{"compound": "Mg2CdHg2Te5", "space_group": "C222, no. 21", "method": "PBEsol", "cell volume (40 atoms) [Å³]": 1358}
{"compound": "Li24TaNb7O32", "space_group": "R3m", "method": "HSE06", "volume of the conventional unit cell (hexagonal axes) [Å³]": 1772, "number of formula units Z": 3}
{"compound": "Pt2S3Se", "space_group": "Pm", "method": "vdW-DF-cx", "unit cell volume (6 atoms) [Å³]": 110.8}
{"compound": "wurtzite InAs", "method": "GFN1-xTB (tight binding)", "cell volume (4 atoms) [Å³]": 112.4, "volume per atom [Å³]": 28.11}
{"compound": "ScIr4In4", "space_group": "I-4m2, no. 119", "method": "r2SCAN", "cell volume (Z = 4) [Å³]": 653.4, "volume per atom [Å³]": 18.15}
{"compound": "Co4Ga3Al", "space_group": "P4/mmm, no. 123", "method": "PBEsol", "volume of the unit cell [Å³]": 91.18, "number of atoms in the cell": 8}
{"compound": "HgAlSCl", "space_group": "P3m1, no. 156", "method": "PET-MAD-S 1.6+D3(BJ) (machine-learned potential)", "cell volume V [Å³]": 102.9, "number of formula units Z": 1, "volume per atom [Å³]": 25.71}
{"compound": "V2SiC", "space_group": "P63/mmc", "method": "r2SCAN", "unit cell volume (8 atoms) [Å³]": 89.44}
{"compound": "Ca3SbPO8", "space_group": "R3m, no. 160", "method": "PBEsol", "unit cell volume (hexagonal axes, Z = 3) [Å³]": 504.8}
{"compound": "B8 MgTe", "method": "HSE06", "volume of the unit cell (Z = 2) [Å³]": 104.1, "volume per atom [Å³]": 26.04}
{"compound": "Ga4As3P", "space_group": "Amm2, no. 38", "method": "PBEsol", "volume of the conventional unit cell [Å³]": 371.7, "number of atoms in the cell": 16}
{"compound": "PtCoSi", "space_group": "P6_3/mmc, no. 194", "method": "PBE", "unit cell volume (6 atoms) [Å³]": 75.67, "volume per atom [Å³]": 12.61}
{"compound": "YRhAgZn", "space_group": "F-43m, no. 216", "method": "SevenNet-0 (machine-learned potential)", "conventional cell volume (16 atoms) [Å³]": 296.4}
{"compound": "CaCoNiSi2", "space_group": "P4_2/mmc, no. 131", "method": "MACE-MPA-0 (machine-learned potential)", "cell volume (10 atoms) [Å³]": 152.5, "volume per atom [Å³]": 15.25}
{"compound": "Al2PAs", "space_group": "P-4m2, no. 115", "method": "GFN1-xTB (tight binding)", "unit cell volume [Å³]": 85.79, "number of atoms in the cell": 4, "volume per atom [Å³]": 21.45}
{"compound": "V3Zn", "space_group": "P4/mmm, no. 123", "method": "PBEsol", "volume of the unit cell (4 atoms) [Å³]": 52.43}
{"compound": "VIr", "space_group": "I4_1/amd, no. 141", "method": "r2SCAN", "volume of the conventional unit cell [Å³]": 109.5, "number of formula units Z": 4}
{"compound": "Zn3O2S", "space_group": "P3, no. 143", "method": "r²SCAN+rVV10", "unit-cell volume (Z = 12) [Å³]": 1017}
{"compound": "Cu5Al4", "space_group": "I4/mmm, no. 139", "method": "PBEsol", "conventional cell volume [Å³]": 230.8, "number of atoms in the cell": 18}
{"compound": "Te", "space_group": "P4_1, no. 76", "method": "rev-vdW-DF2", "cell volume V (4 atoms) [Å³]": 134.1, "volume per atom [Å³]": 33.52}
{"compound": "MgSeO4", "space_group": "I-4", "method": "revTPSS", "unit cell volume [Å³]": 229.1, "number of formula units Z": 2}
{"compound": "antifluorite Mg2Ge", "space_group": "Fm-3m", "method": "LDA", "volume of the unit cell [Å³]": 250.6, "number of formula units Z": 4}
{"compound": "ZrTaC2", "space_group": "P4/mmm, no. 123", "method": "PET-OMAD-S (machine-learned potential)", "unit cell volume [Å³]": 46.82, "number of formula units Z": 1, "volume per atom [Å³]": 11.70}
{"compound": "LaScPtFeZn4", "space_group": "Amm2", "method": "PET-OMat-S (machine-learned potential)", "cell volume V (Z = 2) [Å³]": 295.8}